Computed values

hexagonal InPdHo in #189 by DFT-r2SCAN => ε_2 at 633 nm 15
tetragonal Co4Zr4Si7 in #139, neutral missing Zr atom, under Zr-rich conditions, 8i site with fractional coordinates 0.2, 0, 0 by DFT-r2SCAN => defect formation energy 3.72 eV
C5H6ClN3 in P21/c by r2SCAN+rVV10 => m_h* (13° from a) 19 m_0, b-axis hole effective mass 34 m_0
tetragonal ordered MgSe0.5Te0.5 in #122, at 1.5 gigapascals by DFT-PBEsol (remark: without LO-TO splitting) => maximum zone-center phonon frequency (no LO-TO splitting) 312 cm^-1